Simulation summary

Within PET-MAD-S 1.6 (machine-learned potential), IrPTe (Pca2<sub>1</sub>, #29) is found to have a unit-cell volume of 224.6 Å³ and a number of atoms in the cell of 12.

Within DFT-PBE, sodium tetrathiotantalate (R3c, #161) is found to have a unit-cell volume (hexagonal axes) of 1149 Å³ and a number of atoms in the cell of 48.

Within hybrid DFT (HSE06), Ag2BeGeSe4 (I-4) is found to have a unit-cell volume (16 atoms) of 369.3 Å³ and a volume per atom of 23.08 Å³.

Within r2SCAN+D3(BJ)-ATM, AuCuZn4 (C2/m) is found to have a unit-cell volume (Z = 2) of 166.7 Å³.

LiZnSc<sub>7</sub>Ge<sub>4</sub>Mo<sub>12</sub>S<sub>42</sub> (P3, #143) was studied in DFT (r2SCAN), where its unit-cell volume (Z = 1) equals 1414 Å³.

Within SevenNet-l3i5 (machine-learned potential), SrHfPt<sub>2</sub> intermetallic (P4/mmm, #123) is found to have a unit-cell volume (4 atoms) of 84.93 Å³.

hcp lutecium was studied in DFT-PBE, where its unit-cell volume (2 atoms) equals 57.95 Å³.

Within PET-OMat-S+D3(BJ) (machine-learned potential), InSb<sub>3</sub>S<sub>6</sub> (Cmc2<sub>1</sub>, #36) is found to have a unit-cell volume (40 atoms) of 968.3 Å³.